Task: estimate the r2SCAN+U result for CdFe(SO4)2 (C2/m).
Answer: average volume per atom 12 Å3/atom

Q: What does r2SCAN give for In2Ge2O7 (Fd-3m)?
A: The formation enthalpy is -1.8 eV/atom.

Task: estimate the HSE06 result for neutral interstitial oxygen in tetragonal TaFePt14 (P4/mmm) (32 atoms per supercell).
Answer: net μ_spin per cell 13.26 μB and largest on-site spin moment 3.819 μB

Q: What does r2SCAN+rVV10 give for Pn-3m Ag2O (100) deposited on P-3m1 SnSe2 (0001)?
A: The work of separation W_sep is 0.867 J/m² and the shortest interatomic distance across the interface is 2.57 angstrom.

Q: What does r2SCAN+rVV10 give for monoclinic LaBiS3 (P21/m)?
A: The modulus of rigidity is 27 GPa and the modulus of elasticity is 70 GPa.

Measurements on Ne (solid, Fm-3m) find a cohesive energy of 1.92 kJ/mol (0 K) and a density of 1.434 g/cm³ (solid at melting point).
Q: What does r2SCAN+rVV10 give for Ne (Fm-3m)?
A: The E_above_hull is 0.0 meV atom⁻¹, the cohesive energy Ec is 0.070 eV/atom and the density is 2.06 g/cm^3.

Task: estimate the rev-vdW-DF2 result for tetragonal Ta3Te2 (I4/mmm).
Answer: ionisation energy of a free-standing layer 3.91 eV, vacuum potential step across an isolated monolayer 0.00 eV, calculated Eg(monolayer) − Eg(bulk) 0.00 eV and total magnetic moment per area of an isolated single layer 0 μB per nm²

Q: What does PBEsol+DMFT give for MnNiV2O7 (C2) (-4.5% uniaxial strain along [001], other dimensions held) (remark: not the ground state)?
A: The maximum dynamically screened moment of a d shell in the paramagnetic state is 4.751 μB and the max. instantaneous d moment is 4.777 μB.

Task: estimate the r2SCAN result for Sc2CrTeO8 (Cmmm).
Answer: nearest-neighbour bond length d(Cr–O) 1.84 angstrom, nearest-neighbour bond length d(Te–O) 1.90 angstrom and nearest-neighbour bond length d(Sc–O) 2.06 angstrom

Task: estimate the r2SCAN result for tetragonal CaCoGa (P4/nmm).
Answer: modulus of rigidity 37.5 GPa, modulus of elasticity 90.7 GPa, Poisson's coefficient ν 0.21, density 4.64 g/cm^3, bulk modulus −V(∂P/∂V) 51.7 GPa and universal anisotropy index A^U 0.53

When Ni on InP is measured, the Schottky barrier for electrons is 0.32 eV (300 K, n-type, highest reported value) and the Schottky barrier for holes is 0.9 eV ((100) face, 300 K, p-type, chemically etched surface, I-V).
Q: What does r2SCAN with HSE06 band edges give for Ni on InP(001) (remark: this method failed a lab check: a barrier's change between two contacts on one III–V crystal; this method failed a lab check: a barrier's change between two nitrides or other such compounds on Si or Ge)?
A: The electron Schottky barrier is 0.31 eV and the hole Schottky barrier is 1.03 eV.

Task: estimate the r2SCAN result for the (110) surface of CuGaSnS4 (I-4) (ending in half a plane of GaS2 over CuSnS2, from the bulk band edges).
Answer: surface ionization potential (IP) 6.1 eV

Task: estimate the PBEsol result for PdAl (P213) (remark: without LO-TO splitting).
Answer: highest Γ-point phonon frequency 345 cm⁻¹

Q: What does r2SCAN give for monoclinic SrBON (P21/c)?
A: The formation enthalpy is -2.2 eV/atom.

Task: estimate the r2SCAN with HSE06 band edges result for Ge on As's site in KCu4AsS4 (P21) (in the growth that favours it most) (remark: further charges may be stable).
Answer: formation energy in the -1 charge state with the Fermi level at the valence band maximum 1.58 eV

Q: What does r2SCAN give for rhombohedral Ti2TaSn2C2 (R-3m)?
A: The formation enthalpy is -0.6 eV/atom.